La6SbPO6 in Cm; r²SCAN; cell volume (28 atoms): 601.2 Å³; volume per atom: 21.47 Å³
bismuth antimonide in R3m; optB86b-vdW; cell volume (hexagonal axes, Z = 3): 199.6 Å³; volume per atom: 33.26 Å³